HSE06+D3 gives triclinic K$_5$(NO$_2$)(OH)$_4$ (space group P1) a volume of the unit cell of 231.4 Å³, a number of atoms in the cell of 16 and a volume per atom of 14.46 Å³.
HSE06 hybrid DFT gives MgCdHg2Te4 (space group P-42m) a unit cell volume of 279.5 Å³, a number of formula units Z of 1 and a volume per atom of 34.94 Å³.
PET-OMAD-S (machine-learned potential) predicts that orthorhombic In$_4$N$_2$AsSb (space group Pmm2) has a unit cell volume (Z = 1) of 178.8 Å³.
PET-OMAD-S (machine-learned potential) predicts that BaAu5 (space group P6/mmm) has a unit cell volume (6 atoms) of 128.3 Å³ and a volume per atom of 21.39 Å³.
r2SCAN meta-GGA gives tetragonal LaLuY$_2$O$_6$ (space group I$\bar{4}$2m) a volume of the conventional unit cell of 294.0 Å³ and a number of formula units Z of 2.
r2SCAN meta-GGA predicts that tetragonal MnIrPt$_2$ (space group P4/mmm) (remark: not the ground state) has a unit cell volume of 58.26 Å³ and a number of atoms in the cell of 4.
r2SCAN+D3(BJ) gives rhombohedral ordered Ba$_{0.5}$Sr$_{0.5}$SeO$_4$ (space group R$\bar{3}$) a cell volume (hexagonal axes, 36 atoms) of 558.3 Å³ and a volume per atom of 15.51 Å³.
DFT (PBEsol) gives Al2S3 (space group R-3) a volume of the conventional unit cell (hexagonal axes, 30 atoms) of 523.7 Å³.
r2SCAN meta-GGA predicts that orthorhombic V$_3$NbC$_2$N$_2$ (space group Pmm2) has a cell volume of 75.92 Å³ and a number of formula units Z of 1.
r2SCAN+U gives rhombohedral BiCr$_8$Mo$_7$F$_{48}$ (space group R$\bar{3}$) a unit cell volume (hexagonal axes, 192 atoms) of 2511 Å³ and a volume per atom of 13.08 Å³.
DFT (PBE) gives zinc blende CdTe (space group F$\bar{4}$3m) a conventional cell volume (Z = 4) of 291.4 Å³ and a volume per atom of 36.42 Å³.
PBEsol+U predicts that monoclinic Cu$_2$CdSiSe$_3$Te (space group Cm) has a unit cell volume of 372.9 Å³, a number of formula units Z of 2 and a volume per atom of 23.30 Å³.